DFT results

Q: What does PBE give for K4H3Br (space group Pm-3m)?
A: The bulk modulus is 14 GPa.